| Crystal | Symmetry | Case | Theory | Remark | Result | experiment |
|---|---|---|---|---|---|---|
| MgPd | Pm-3m | on the lattice of MgAu | PET-OMat-S (machine-learned potential) | - | C11 48.30 GPa; C12 55.65 GPa; C44 38.58 GPa | - |
| Na3NbSe4 | I-43m | - | r2SCAN+rVV10 | - | formation energy -1.13 eV atom⁻¹ | - |
| Pb5Sn4Te10 | R-3m | - | r2SCAN | - | atomic volume 34.1 Å³/atom | - |
| cubic tantalum carbide | - | at 5 GPa | PBE | - | DOS near EF (about ±0.2 eV) 0.306 states/eV per atom; average Fermi velocity 9.760 10⁵ m/s | - |
| CuGeSe2Br | Pmn2_1 | - | r2SCAN+D4 | - | theoretical band gap 0.00 eV | - |
| Pd2Pt7Sb2Te6 | Cm | - | r2SCAN+rVV10 | - | formation energy -0.35 eV atom⁻¹ | - |
| spinel manganese ferrite | Fd-3m | start: r²SCAN | spin-polarised G0W0@r2SCAN (with PBEsol+U's spin-orbit coupling added) | - | conduction band edge spin splitting (r2SCAN+G0W0 with SOC) 2.12 eV; spin-orbit-corrected offset of the lowest empty d level above EC in single-shot GW starting from r2SCAN 0.00 eV | - |
| AgCuB2S4 | I-4 | - | HSEsol | - | formation energy -0.41 eV atom⁻¹ | - |
| Nb2Ni2In | P4_2/mnm | no spin | r2SCAN | - | formation energy -0.26 eV atom⁻¹ | - |
| TlNbWO6 | Imma | - | r2SCAN | - | atomic volume 15.5 Å³/atom | - |
| LaAcI2 | P-3m1 | - | r2SCAN | - | calculated density 7.21 g/cm3; energy relative to competing phases 23 meV atom⁻¹; cohesive energy 3.72 eV atom⁻¹; DOS at the Fermi level 0.42 per eV per atom | - |
| CaScSi | I4/mmm | - | r2SCAN | - | calculated density 2.56 g/cm3; energy relative to competing phases 67 meV atom⁻¹; cohesive energy 4.18 eV atom⁻¹; DOS at the Fermi level 0.42 per eV per atom | - |
| Hg2SO4 | P2/c | - | r2SCAN | - | formation energy -1.05 eV atom⁻¹ | formation enthalpy -1.0986 eV/atom (298 K) |
| MoFe4Si3 | Im-3m | - | PBE | - | maximum local moment m_max 0.76 μB; μ_0M_s 0.00 T; modulus of the electron spin polarization P(EF) 0.0 %; min(E_non-FM) − EFM -11 meV per magnetic atom | - |
| HfZr7N8 | I4/mmm | -1% uniaxial strain along [100] | PBE | - | c-axis length 18.39 angstrom; calculated density 8.046 g/cm3; average distance from each atom to its closest neighbor 2.270 angstrom; distance from zirconium to the closest atom in its first coordination shell 2.270 angstrom; longest Zr bond length in the first coordination shell 2.326 angstrom; mean strain normal to the load axis 0.156 % | - |
| TlSrTaO4 | Cmc2_1 | - | HSE06 | - | atomic volume 15.5 Å³/atom | - |
| CoNiPt5 | Amm2 | - | r2SCAN | - | net spin moment 0.65 μB/atom | - |
| LiLa3 | Pm-3m | - | AM05 | - | θD^el 129.7 K | - |
| Ti2O2NI | P2_1/m | - | optB86b-vdW | - | net spin moment 0.00 μB/atom | - |
| PtS2 | P-3m1 | sheet, 2 layers | PW91 | doubtful: it includes the strain energy of another functional's geometry | cleavage energy Ecl -0.22 J/m2 | - |
| CdBe4S5 | I-4m2 | - | PBE | - | calculated density 3.13 g/cm3; cohesive energy 4.03 eV atom⁻¹ | - |
| CrVTeBr3 | Pm | - | r2SCAN+U+rVV10 | the magnetic order is undecided | min(E_non-FM) − EFM 1 meV per magnetic atom | - |
| CsBaBi | P6_3/mmc | - | r2SCAN+rVV10 | - | calculated density 6.15 g/cm3; energy relative to competing phases -43 meV atom⁻¹; cohesive energy 2.79 eV atom⁻¹ | - |
| α-strontium phosphate | - | - | r2SCAN, of the electrons alone, at long wavelengths | - | optical anisotropy Δn 0.009; refractive index (RI) 1.726 | - |